Calculated properties

- Mn2CuGa (I4/mmm): r²SCAN E(lowest collinear) − E(noncollinear) 65.3 meV per magnetic atom, frozen-geometry noncollinear (NCL) energy gain 59.9 meV per magnetic atom, noncoplanar energy gain ΔE vs. the lowest collinear or coplanar spin arrangement 0.0 meV per magnetic atom, stabilization energy of the most stable spin configuration found, collinear or not, relative to the trial's own configuration 65.3 meV per magnetic atom, angle between the closest noncollinear magnetic moments 102 deg, net moment per magnetic atom from an unconstrained noncollinear calculation 2.33 μ_B